[r2SCAN+D4] rhombohedral AlSiTe [R-3m]: conventional cell volume (hexagonal axes, Z = 6) = 490.9 Å³